First-principles data

Cu2MgO4 [I41/a], Cu vacancy, in equilibrium with the phases into which the crystal would decompose by r2SCAN with HSE06 band edges (remark: further charges may be stable) -> formation energy with Fermi level at valence band top (charge +3) -0.58 eV, formation energy with Fermi level at valence band top (charge +2) -0.32 eV, formation energy with Fermi level at valence band top (charge +1) 0.95 eV, formation energy with Fermi level at valence band top (charge 0) 2.81 eV, formation energy with Fermi level at valence band top (charge -1) 4.66 eV, formation energy with Fermi level at valence band top (charge -2) 7.18 eV
Ca3BN3 [P4/mmm], O on N's site, site 1c at 0.5 0.5 0, in the growth that favours it most by r2SCAN with HSE06 band edges -> formation energy with Fermi level at valence band top (charge +1) -1.32 eV
Cu2MgSiSe2S2 [Fmm2, orthorhombic], substitutional vanadium on the magnesium site, under the most favorable growth conditions for the defect by r2SCAN with HSE06 band edges (remark: further charges may be stable) -> formation energy with Fermi level at valence band top (charge +2) 1.01 eV, formation energy with Fermi level at valence band top (charge +1) 0.46 eV, formation energy with Fermi level at valence band top (charge 0) 1.10 eV, formation energy with Fermi level at valence band top (charge -1) 3.49 eV, formation energy with Fermi level at valence band top (charge -2) 6.50 eV, formation energy with Fermi level at valence band top (charge -3) 8.85 eV
YCuOSe [P4/nmm, tetragonal], Zr_{Y}, under the most favorable growth conditions for the defect by r2SCAN with HSE06 band edges -> formation energy with Fermi level at valence band top (charge +1) -0.42 eV, formation energy with Fermi level at valence band top (charge 0) 1.37 eV, formation energy with Fermi level at valence band top (charge -1) 3.33 eV
Dy(IO3)3 [P2_1/c, monoclinic], V_{O}, Wyckoff position 4e at (0.22, 0.21, 0.82), chemical potentials fixed by the host's decomposition products by r2SCAN with HSE06 band edges (remark: further charges may be stable) -> formation energy with Fermi level at valence band top (charge +2) -2.01 eV, formation energy with Fermi level at valence band top (charge +1) -0.36 eV, formation energy with Fermi level at valence band top (charge 0) 1.71 eV
Li2Mg2(SO4)3 [Pbcn, orthorhombic], Al_{Mg}, under the most favorable growth conditions for the defect by r2SCAN with HSE06 band edges -> formation energy with Fermi level at valence band top (charge +1) -2.20 eV, formation energy with Fermi level at valence band top (charge 0) 3.81 eV, formation energy with Fermi level at valence band top (charge -1) 7.83 eV
Hf3N4 [C2/m], N vacancy, site 4i at 0.15 0 0.34, in the growth that favours it most by r2SCAN with HSE06 band edges (remark: further charges may be stable) -> formation energy with Fermi level at valence band top (charge +3) -2.91 eV, formation energy with Fermi level at valence band top (charge +2) -1.69 eV
diamond-cubic Ge [Fd-3m], interstitial Ta, in the growth that favours it most by r2SCAN with HSE06 band edges -> formation energy with Fermi level at valence band top (charge -3) 8.18 eV
Rb2ZnH4 [Pnma], Zn vacancy, in equilibrium with the phases into which the crystal would decompose by r2SCAN with HSE06 band edges -> formation energy with Fermi level at valence band top (charge +2) -3.22 eV, formation energy with Fermi level at valence band top (charge -2) 10.17 eV
alpha-CaF2, Ca_{i}, under the most favorable growth conditions for the defect by r2SCAN with HSE06 band edges -> formation energy with Fermi level at valence band top (charge +2) -11.23 eV, formation energy with Fermi level at valence band top (charge +1) -3.15 eV, formation energy with Fermi level at valence band top (charge 0) 5.76 eV
M'-type YTaO4, Y_{i}, under the most favorable growth conditions for the defect by r2SCAN with HSE06 band edges -> formation energy with Fermi level at valence band top (charge +3) -5.68 eV, formation energy with Fermi level at valence band top (charge +2) -2.07 eV, formation energy with Fermi level at valence band top (charge +1) 2.05 eV, formation energy with Fermi level at valence band top (charge 0) 6.72 eV
NaPO3 [P-1], Li on Na's site, site 2i at 0.42 0.74 0.7, in the growth that favours it most by r2SCAN with HSE06 band edges -> formation energy with Fermi level at valence band top (charge 0) 0.20 eV
hexagonal Al4SiC4, Si_{Al}, 2a site, fractional coordinates 0, 0, 0, growth limit where the defect forms most readily by r2SCAN with HSE06 band edges (remark: further charges may be stable) -> formation energy with Fermi level at valence band top (charge +1) -1.32 eV, formation energy with Fermi level at valence band top (charge 0) 0.59 eV
InAsSe3 [Cmc2_1, orthorhombic], Sn_{As}, under the most favorable growth conditions for the defect by r2SCAN+rVV10 with HSE06 band edges (remark: further charges may be stable) -> formation energy with Fermi level at valence band top (charge +1) -0.29 eV, formation energy with Fermi level at valence band top (charge 0) 0.41 eV, formation energy with Fermi level at valence band top (charge -1) 1.05 eV
Mg2GeO4 [Imma], Cl on O's site, site 8i at 0.22 0.25 0.0, in the growth that favours it most by r2SCAN with HSE06 band edges (remark: further charges may be stable) -> formation energy with Fermi level at valence band top (charge +1) -1.34 eV, formation energy with Fermi level at valence band top (charge -1) 8.29 eV
CsNO2 [P3121], Ba on Cs's site, in equilibrium with the phases into which the crystal would decompose by r2SCAN with HSE06 band edges (remark: further charges may be stable) -> formation energy with Fermi level at valence band top (charge +1) -1.02 eV, formation energy with Fermi level at valence band top (charge 0) 1.16 eV
BiSc(BO3)2 [R-3, rhombohedral], Bi_{Sc}, under the most favorable growth conditions for the defect by r2SCAN with HSE06 band edges (remark: further charges may be stable) -> formation energy with Fermi level at valence band top (charge 0) 0.47 eV
BiCuS2 [Pnma], Ni on Cu's site, in the growth that favours it most by r2SCAN+rVV10 with HSE06 band edges -> formation energy with Fermi level at valence band top (charge +1) 0.03 eV, formation energy with Fermi level at valence band top (charge 0) 0.66 eV, formation energy with Fermi level at valence band top (charge -1) 1.71 eV
Cs4Mg3H10 [Cmce, orthorhombic], Fe_{Mg}, 4a site at x = 0, y = 0, z = 0, in equilibrium with the competing phases the host would decompose into by r2SCAN with HSE06 band edges (remark: further charges may be stable) -> formation energy with Fermi level at valence band top (charge +1) -1.70 eV, formation energy with Fermi level at valence band top (charge 0) 0.54 eV, formation energy with Fermi level at valence band top (charge -1) 4.94 eV
BaAlNbO5 [C2/c, monoclinic], V_{Ba}, under the most favorable growth conditions for the defect by r2SCAN with HSE06 band edges -> formation energy with Fermi level at valence band top (charge +1) 2.01 eV, formation energy with Fermi level at valence band top (charge -1) 4.58 eV, formation energy with Fermi level at valence band top (charge -2) 6.11 eV
Cu2CdSnSe3S [Cm, monoclinic], F_{S}, under the most favorable growth conditions for the defect by r2SCAN with HSE06 band edges -> formation energy with Fermi level at valence band top (charge +1) 0.61 eV, formation energy with Fermi level at valence band top (charge 0) 1.34 eV, formation energy with Fermi level at valence band top (charge -1) 2.18 eV
RuP3 [P-1, triclinic], C_{P}, Wyckoff position 2i (0.16, 0.78, 0.34), at the chemical potential limit that most favours the defect by r2SCAN with HSE06 band edges -> formation energy with Fermi level at valence band top (charge 0) 2.79 eV, formation energy with Fermi level at valence band top (charge -1) 2.83 eV
Ga2TeSe4 [I4/m, tetragonal], Br_{Se}, under the most favorable growth conditions for the defect by r2SCAN+rVV10 with HSE06 band edges -> formation energy with Fermi level at valence band top (charge +1) 0.23 eV, formation energy with Fermi level at valence band top (charge 0) 1.70 eV, formation energy with Fermi level at valence band top (charge -1) 3.20 eV
grossite (CaAl4O7), V_{O}, lattice site 4e (0, 0.47, 0.25), growth environment where the defect forms most readily by r2SCAN with HSE06 band edges (remark: further charges may be stable) -> formation energy with Fermi level at valence band top (charge +2) -5.54 eV, formation energy with Fermi level at valence band top (charge +1) -1.87 eV, formation energy with Fermi level at valence band top (charge 0) 1.06 eV
CsOH·3H2O [P2_1/c, monoclinic], Cu_{i}, under the most favorable growth conditions for the defect by r2SCAN+rVV10 with HSE06 band edges (remark: further charges may be stable) -> formation energy with Fermi level at valence band top (charge +2) -4.53 eV, formation energy with Fermi level at valence band top (charge +1) -1.77 eV, formation energy with Fermi level at valence band top (charge 0) 3.79 eV, formation energy with Fermi level at valence band top (charge -1) 8.60 eV
BaZn3V2O8(OH)2 [R-3m, rhombohedral], Al_{Zn}, under the most favorable growth conditions for the defect by r2SCAN with HSE06 band edges (remark: further charges may be stable; By its imaginary polar vibration the perfect crystal would distort at 0 K, and these numbers are for the undistorted form) -> formation energy with Fermi level at valence band top (charge +1) -2.62 eV
Al4SiO8 [C2/m, monoclinic], H_{i}, under the most favorable growth conditions for the defect by r2SCAN with HSE06 band edges -> formation energy with Fermi level at valence band top (charge +1) -1.72 eV, formation energy with Fermi level at valence band top (charge 0) 3.28 eV, formation energy with Fermi level at valence band top (charge -1) 6.66 eV
Ba2InO3F [P4/nmm], Sm on In's site, in the growth that favours it most by r2SCAN with HSE06 band edges -> formation energy with Fermi level at valence band top (charge +1) 0.09 eV, formation energy with Fermi level at valence band top (charge 0) 0.30 eV
MoTe2 [P-6m2, hexagonal], Sb_{Te}, 2h (1/3, 2/3, z) site with z = 0.08, growth conditions minimizing the defect formation energy by r2SCAN+rVV10 with HSE06 band edges (remark: further charges may be stable) -> formation energy with Fermi level at valence band top (charge 0) 1.16 eV, formation energy with Fermi level at valence band top (charge -1) 1.29 eV
V2Te2O9 [P2_1/c, monoclinic], H_{i}, under the most favorable growth conditions for the defect by r2SCAN with HSE06 band edges -> formation energy with Fermi level at valence band top (charge +1) -1.70 eV, formation energy with Fermi level at valence band top (charge 0) 0.40 eV
Ca5Ga2Sb6 [Pbam, orthorhombic], H_{i}, under the most favorable growth conditions for the defect by r2SCAN+rVV10 with HSE06 band edges -> formation energy with Fermi level at valence band top (charge +1) 1.51 eV, formation energy with Fermi level at valence band top (charge 0) 1.42 eV, formation energy with Fermi level at valence band top (charge -1) 1.44 eV
K2UO4 [I4/mmm, tetragonal], H_{i}, under the most favorable growth conditions for the defect by r2SCAN with HSE06 band edges -> formation energy with Fermi level at valence band top (charge +1) -1.52 eV, formation energy with Fermi level at valence band top (charge 0) 0.93 eV, formation energy with Fermi level at valence band top (charge -1) 5.76 eV